According to PET-OMat-S (machine-learned potential), Hf₆Si₂BC (C2/m, no. 12) has a lowest optical phonon at the zone centre (negative if imaginary) of 92.97 cm⁻¹.

At the PBEsol level, Al₃GaAs₃Sb (R3m, no. 160) shows a lowest optical phonon at the zone centre (negative if imaginary) of 70.98 cm⁻¹, a mean lattice thermal conductivity at 300 K of 31.82 W/(m K), a lattice thermal conductivity across the c axis at 300 K of 30.85 W/(m K), a lattice thermal conductivity along the c axis at 300 K of 33.75 W/(m K) and a mean lattice thermal conductivity at 300 K with a single isotope of each element of 32.20 W/(m K).